DFT results

Compound, Symmetry, System, Functional, Remark, Magnetization M [Bohr magnetons per atom]
Zr4N4SCl2, #166, -, r2SCAN+D4, -, 0.00
BaNiRuAs2, #119, -, r²SCAN, -, 0.09
Li2CuVSe2S2, #25, -, r²SCAN, -, 0.00
Fe3CoNi8, #65, "+1.5% (001) biaxial strain, out-of-plane dimension fixed", mBEEF, -, 1.40
Li2Lu2Y4N7, #160, -, r²SCAN, the magnetic order is undecided, 0.03
FeMnCo2Ni8, P-31m, -, GGA-PBEsol, -, 1.13
Fe7Co3Al10, #10, -, r²SCAN, -, 0.00
C6H6Cl6FeO9Ru2, #2, pressurized to 1.5 GPa, TASK, -, 0.13
La2Ni3MnSn4, P-4m2, -, HSE, not the ground state, 0.44
UBiSb, P4/nmm, -, r2SCAN+rVV10, -, 0.00
kappa-phase Hf9V4S, -, -, r²SCAN, -, 0.01
Cs2Np2VSe6, #12, -, r2SCAN+rVV10, -, 0.82
CeFeB4, #55, -, r²SCAN, -, 0.30
Cr5Sn2S6, #164, -, r²SCAN, -, 0.20
KCo2PdBr8, #2, -, r2SCAN+U+rVV10, -, 0.42
Co4Si, #87, "spin spiral, turn angle 120°", DFT-LDA, -, 0.00
SrCoMnN2, C2, -, r²SCAN, -, 0.00
MgV2Ir3, #123, -, r²SCAN, -, 0.00
Ba2Ru3O10, #12, -, r²SCAN, -, 0.01
Ta3Te2, #139, -, r2SCAN+D4, -, 0.00
RuSi64, #215, -, r²SCAN, -, 0.00
Mg6NiFeO8, #71, -, r2SCAN+U, -, 0.00
Y4TiN4, R-3m, -, r²SCAN, -, 0.00
LiRh2Au2In7, #2, -, r²SCAN, -, 0.00